Calculated properties

r²SCAN, harmonic gives Ni4Zn3Si (space group P4/mmm) a ratio of the frequencies just above and just below the lowest phonon gap in r2SCAN (1 for a gapless spectrum) of 1.14, an E_ZPE (r2SCAN) of 36.5 meV atom⁻¹ and a DFT (r2SCAN) vibrational entropy at T = 298 K of 234.4 J/(mol K).

r²SCAN predicts that BaCrCoP2 (space group I-4m2) has a distance to the convex hull of 0.0 meV atom⁻¹, a cohesive energy of 4.26 eV atom⁻¹, a total DOS at the Fermi energy of 0.40 per eV per atom, a γ_band of 4.75 mJ/(mol K²) and a mass per unit volume of 5.34 g/cm³.